Zr3SeS5 (R3) (+1% biaxial strain in the (0001) plane, other dimensions held) was studied in PET-OMAD-S+D3(BJ) (machine-learned potential) (remark: without LO-TO splitting), where its maximum zone-center phonon frequency (no LO-TO splitting) equals 329 1/cm.
diiron nitride (Fe2N) (P-1) was studied in r²SCAN with spin–orbit coupling, where its anisotropy constant K equals 0.91 MJ/m³, its MCA energy equals 0.087 meV per magnetic atom, its anisotropy field Ba equals 1.9 T, its magnetic hardness parameter κ equals 0.90, its theoretical maximum energy product equals 282 kJ/m³ and its spin-only magnetisation equals 1.19 T. Experimentally, Fe2N (ζ, Pbcn) has a saturation moment per atom of 0.033 μB.
Within DFT (r2SCAN), a vacancy of Ga next to interstitial H in wurtzite GaN (P63mc) is found to have a (0/+) thermodynamic transition level above the valence band edge of 0.08 eV, a (−/0) thermodynamic transition level above the valence band edge of 0.85 eV and a (2−/−) thermodynamic transition level above the valence band edge of 1.26 eV.
SnGeS3 (R-3) was studied in r²SCAN+rVV10 (remark: doubtful: it relaxed to a cell whose proportions differ from the given one's by over 8%), where its electron band mass equals 0.76 m0.
TaW4Ru (P-3m1) was studied in DFT (r2SCAN), where its near-Fermi-level density of states (DOS, window half-width ≈ 0.2 eV) equals 0.703 states/eV per atom, its isotropically averaged Drude plasma energy equals 4.555 eV, its bare in-plane plasma frequency ωp,ab equals 4.169 eV, its free-carrier plasma energy in the c direction equals 5.242 eV, its orientation-averaged ρλ product equals 10.41 10⁻¹⁶ Ω m² and its basal-plane ρλ equals 12.35 10⁻¹⁶ Ω m².
Within DFT (r2SCAN), dihafnium silicide (Hf2Si) (P-62m) is found to have an interband ε2 at 0.5 eV of 41, an interband ε2 at 0.75 eV of 22, an interband ε2 at 1 eV of 20, an interband ε2 at 1.25 eV of 24, an interband ε2 at 1.5 eV of 32 and an interband ε2 at 2 eV of 28.
BaCaAs2 (P-6m2) was studied in r²SCAN+rVV10 shifted to the HSE06 gap, where its ordinary-ray index of refraction at a wavelength of 589 nm equals 2.76 and its real part of the refractive index for E ∥ c at 589 nm equals 4.40.
Within HSEsol, Sc3ZnAl2 (P4/mmm) ((110) biaxial strain, ε = +3%) is found to have a minimum optical phonon frequency ω_min at the Γ point (imaginary modes negative) of 114.5 1/cm.
Within r²SCAN+rVV10, Ba2SnTe3 (P-3m1) is found to have a modulus of rigidity of 19.6 GPa, an E of 49.8 GPa, a negative ratio of transverse to axial strain of 0.27, a ρ of 5.45 g/cm^3, a bulk modulus (K) of 36.0 GPa and a universal anisotropy of 2.5.
ZrIn2Al (P4/mmm) was studied in DFT (r2SCAN), where its Zr 4d partial density of states at the Fermi level per eV per Zr atom equals 0.85, its In 5s partial density of states at the Fermi level per eV per In atom equals 0.067, its In 5p partial density of states at the Fermi level per eV per In atom equals 0.25 and its Al 3p partial density of states at the Fermi level per eV per Al atom equals 0.13.
Within hybrid DFT (HSE06), NaAlS2 (C2/c) (constrained to the InAlS2 lattice) is found to have a calculated Eg^dir of 3.983 eV.
Within DFT (r2SCAN), SrPtCu2 (R3m) is found to have a bandgap calculated with spin–orbit coupling (SOC) of 0.00 eV.